crystal  symmetry  system  theory  result
PdO2F  C2221  lattice fixed to that of NiO2F  r2SCAN  wavenumber of the lowest-lying optical phonon at the Brillouin zone centre (negative if imaginary) 160.8 1/cm
Ag2BiAsO6  C2  -  PET-OMat-S (machine-learned potential)  wavenumber of the lowest-lying optical phonon at the Brillouin zone centre (negative if imaginary) 57.38 1/cm
PbSnAs2  I-42d  on the lattice of CdSnAs2  PET-OMat-S (machine-learned potential)  wavenumber of the lowest-lying optical phonon at the Brillouin zone centre (negative if imaginary) -35.38 1/cm
YOs2Al2B  P4/mmm  -  HSE06  wavenumber of the lowest-lying optical phonon at the Brillouin zone centre (negative if imaginary) 66.84 1/cm
GeSSe  P3m1  lattice fixed to that of HfSSe  r2SCAN+D3(BJ)  wavenumber of the lowest-lying optical phonon at the Brillouin zone centre (negative if imaginary) 17.08 1/cm
SnWS4  P-6m2  -  rVV10  wavenumber of the lowest-lying optical phonon at the Brillouin zone centre (negative if imaginary) -40.45 1/cm
BiMoN3  Cmcm  -  r2SCAN  wavenumber of the lowest-lying optical phonon at the Brillouin zone centre (negative if imaginary) 18.98 1/cm
WMo4C5  P-6m2  -  PBEsol  wavenumber of the lowest-lying optical phonon at the Brillouin zone centre (negative if imaginary) 114.1 1/cm; phonon-induced electrical resistivity parallel to the basal plane at room temperature 7.706 μΩ cm; phonon-limited electrical resistivity ρ_c at room temperature 10.13 μΩ cm; total EPC strength λ 0.169; mean free path of electrons at room temperature 23.06 nm
B2NAs  P-4m2  -  r2SCAN  wavenumber of the lowest-lying optical phonon at the Brillouin zone centre (negative if imaginary) 324.8 1/cm
NaICl2  C2/c  -  PBEsol  wavenumber of the lowest-lying optical phonon at the Brillouin zone centre (negative if imaginary) 27.57 1/cm
Rb2TlRhF6  Fm-3m  -  HSE06  wavenumber of the lowest-lying optical phonon at the Brillouin zone centre (negative if imaginary) -72.46 1/cm
Cd3PBrI2  Pm  -0.75% strain applied along the [010] axis  PBEsol  wavenumber of the lowest-lying optical phonon at the Brillouin zone centre (negative if imaginary) 23.17 1/cm
ZnSb2Se  R3m  -  PBEsol+D3  wavenumber of the lowest-lying optical phonon at the Brillouin zone centre (negative if imaginary) 34.38 1/cm
NS2O  P-1  pressure: 2 GPa  PET-OMAD-S+D3(BJ) (machine-learned potential)  wavenumber of the lowest-lying optical phonon at the Brillouin zone centre (negative if imaginary) 50.02 1/cm
Zn2Cd3SSe4  Imm2  (001) in-plane biaxial strain of +0.75%  r2SCAN  wavenumber of the lowest-lying optical phonon at the Brillouin zone centre (negative if imaginary) 38.60 1/cm
Zr2CoRh  P4/mmm  -  r2SCAN  wavenumber of the lowest-lying optical phonon at the Brillouin zone centre (negative if imaginary) 107.5 1/cm